Computed values

AlPt₃Ca₂Ge₄ (P4̄m2) was studied in r2SCAN, where its mean net atomic charge of Ca from Bader analysis equals 1.44 e, its mean net atomic charge of Pt from Bader analysis equals -1.31 e, its mean net atomic charge of Al from Bader analysis equals 1.68 e and its mean net atomic charge of Ge from Bader analysis equals -0.16 e.
A H interstitial in MgCaSrSbAs (Cmc2₁) was studied in HSE06, where its trap level Et − Ev (+1/-1) equals 0.63 eV and its trap depth Ec − Et (+1/-1) equals 0.93 eV.
Within r2SCAN, Y₅Ge₃ on a ZnO (0001) substrate is found to have an interface energy of -4.02 J/m2.
CdCaBaAs₂ (Cmc2₁) was studied in r2SCAN+rVV10, where its calculated lowest direct bandgap equals 1.13 eV.
Within PBEsol, Ba6In4AsP7 (P1) (remark: doubtful) is found to have a static k value of 21.1.
Within r2SCAN with HSE06 band edges, an O vacancy in Ga₂Si₂O₇ (P2₁/c) (at (0.3, 0.51, 0.15) on a 4e lattice site) (remark: further charges may be stable) is found to have a zero-phonon line for hole capture in charge state 0 of 3.00 eV, a relaxation energy for hole capture in charge state 0 of 2.30 eV, an average vibrational quantum for hole capture by a center of charge 0 of 37 meV, a HR factor S, lower limit (h⁺ capture, charge state 0) of 63.0 and a classical barrier for nonradiative hole capture in charge state 0 of 0.05 eV.
GaRh₅Mg₆ (Immm) was studied in r2SCAN, where its plasma frequency ωp equals 4.29 eV, its r.m.s. Fermi speed equals 6.45 ×10⁵ m/s, its figure of merit ρ0λ equals 18.6 ×10⁻¹⁶ Ω m², its minimum plasma frequency equals 3.77 eV, its largest principal value of ωp equals 4.71 eV and its resistivity scaling figure of merit ρλ for the best axis equals 16.1 ×10⁻¹⁶ Ω m².
Within r2SCAN, Rb7Au4Br (Cm) is found to have a principal EFG component Vzz at the Br site of 0.57 ×10²¹ V/m², a ηQ(Br) of 0.10, a magnitude of the Br quadrupole coupling constant of 4.26 MHz and a frequency of the uppermost Br NQR line of 2.13 MHz.
Au₈SeF₆ (R3̄) was studied in LDA (remark: doubtful: it includes the strain energy of another functional's geometry), where its formation energy from the elements equals -0.47 eV atom⁻¹.
WRu2Zn (Fm-3m) (at 10 GPa) was studied in PET-OMat-S (machine-learned potential), where its softest optical mode frequency at q = 0 (negative if unstable) equals 144.6 cm⁻¹.
Within r2SCAN, Y3Rh5Si2 (P4/mbm) is found to have a width of the hyperbolic region of 0.00 eV and a ⟨ε2^inter⟩ (800–2500 nm) of 35.
A Lu interstitial in ScLu₃O₆ (R3̄) was studied in HSE06, where its trap level Et − Ev (0/-1) equals 5.75 eV and its trap depth Ec − Et (0/-1) equals 0.20 eV.
Within r2SCAN, a Li–H defect pair (Li_Ga–Hᵢ) in alpha-gallium(III) nitride is found to have a trap level Et − Ev (0/-1) of 0.21 eV.
CrWV₂ (Fm3̄m) was studied in r2SCAN, where its atomic volume equals 13.7 Å³ per atom.
Within r2SCAN, a (100)-oriented Ga₅NiCo₄ surface (P4/m) is found to have a workfunction of 4.46 eV.
Al₆NP₄As (P3m1) was studied in MACE-MPA-0 (machine-learned potential), where its C44 equals 34.39 GPa, its Poisson's ratio (Voigt–Reuss–Hill average) equals 0.327, its empirical-model Hv equals 5.550 GPa, its polycrystalline longitudinal sound velocity equals 7.323 km s⁻¹, its transverse elastic wave velocity in the polycrystal equals 3.716 km s⁻¹ and its Debye temperature ΘD from the average sound velocity equals 460.9 K.
Within G0W0@r2SCAN, with spin-orbit coupling where it matters, averaged at 300 K, over all directions, wurtz-stannite GaCd₂AgS₄ is found to have an average effective mass of holes in one-shot GW of 1.05 m0.
Fe₂ThGe₂ (I4/mmm) was studied in r2SCAN + spin-orbit coupling, where its Fe orbital moment for magnetization along [1 1̄ 0] equals 0.097 Bohr magnetons and its orbital moment μL of Fe for spins parallel to the c axis equals 0.080 Bohr magnetons.
MgTa₂O₆ (magnesium tantalate) (Pbcn) was studied in Boltzmann equation in the hybrid HSE06, where its off-diagonal fraction κOD/κL at room temperature from phonon Boltzmann transport at the HSE06 level equals 7.62 %, its anisotropy factor κ_lat(max)/κ_lat(min) at room temperature from the BTE with the HSE06 hybrid functional equals 1.79, its lowest principal lattice thermal conductivity κ_lat at room temperature with the HSE06 hybrid functional equals 4.58 W/(m·K), its HSE06 mean relative line width of the phonon modes at room temperature from the Peierls-Boltzmann equation equals 1.49 % and its direction-averaged lattice thermal conductivity κ_lat at room temperature from the HSE06 phonon BTE equals 5.97 W/(m·K).
Within r2SCAN+U, SrCoO3 (R-3m) is found to have a transport spin polarization of 81 %.
Within optB88-vdW, a sheet of TiPtSe4 (C2/m) (3 layers) is found to have a cleaving energy of 0.42 J/m2.
Within r2SCAN+rVV10 shifted to the HSE06 gap, InBiBa₂S₅ (Cmc2₁) is found to have a real part of the refractive index for E ∥ a at 589 nm of 2.79, a refractive index at 589 nm for light polarized along b of 2.64 and a refractive index at 589 nm for light polarized along c of 2.69.
Zn₅PdSc₆ (Cmmm) was studied in r2SCAN, where its Sc 3d orbital occupancy per atom equals 2.1, its DOS-weighted average of E − EF over occupied Sc 3d states equals -1.70 eV, its Pd 4d orbital occupancy per atom equals 9.3, its DOS-weighted average of E − EF over occupied Pd 4d states equals -3.64 eV, its Zn 3d orbital occupancy per atom equals 9.9 and its DOS-weighted average of E − EF over occupied Zn 3d states equals -7.28 eV.
NaCl-type protactinium nitride was studied in r2SCAN, where its mass per unit volume equals 13.46 g/cm3, its formation energy ΔEcp relative to the most competing phases equals -160 meV atom⁻¹, its cohesive energy per atom equals 7.37 eV atom⁻¹ and its DOS at the Fermi level equals 0.55 per eV per atom.